Calculated properties

Calculations on AlFe₃ (Pm-3n) with DFT-PBEsol yield a unit cell volume of 92.68 Å³ and a number of formula units Z of 2. With GFN1-xTB (tight binding), we obtain for Ga₆InN₈Y (C2/m) a volume of the unit cell (32 atoms) of 349.5 Å³ and a volume per atom of 10.92 Å³.